Simulation summary

Q: What does r2SCAN give for Na6CaLaTe2 [P4/nmm]?
A: The contrast of the reflectance between polarisations at 800 nm is 8 points.